Computed values

* monoclinic CaY3Ru (P2_1/m): r²SCAN maximum ρλ over the transport axes 36.5 ×10⁻¹⁶ Ω m², current spin polarisation P 15 %
* monoclinic Ni2Pt (C2/m): r²SCAN maximum ρλ over the transport axes 9.22 ×10⁻¹⁶ Ω m², current spin polarisation P 32 %